* (POCl3)(Cl2) (P21/m, monoclinic): r²SCAN+D4 IR intensity of the strongest mode 469 km/mol per formula unit, total IR intensity per unit volume 7.77 km/mol per Å³, strength of the most intense infrared absorption line normalised to the summed strength of all lines 34 %, highest Γ-point phonon frequency without LO–TO splitting 1263 cm⁻¹